DFT results

formula  symmetry  case  method  result
eta-AuSn4  Ccce  under uniaxial strain of +1.6% in the [100] direction, other dimensions fixed  r2SCAN+SOC  density of electronic states g(E) within roughly 0.2 eV on either side of the Fermi level 0.422 states/eV per atom; uniaxial stress (+ tensile, − compressive) 1.390 GPa
Li3RhH4  Cmcm  at 300 K  DFT (r2SCAN)  frequency at which the normalised accumulated lattice thermal conductivity for 100 nm crystallites reaches 50% 78 1/cm; frequency at which the normalised accumulated lattice thermal conductivity for 100 nm crystallites reaches 90% 264 1/cm
CsCN7  P2_12_12_1  -  DFT (r2SCAN)  total (electronic + ionic) dielectric constant 4.8
SrCoP2O7  P2_1/c  -  r2SCAN+U  stiffness coefficient c46 -10.1 GPa